Simulation summary

With PET-OMat-S (machine-learned potential), we obtain for Ce2NAs (R-3m, rhombohedral) a volume of the conventional unit cell (hexagonal axes) of 247.9 Å³ and a number of formula units Z of 3.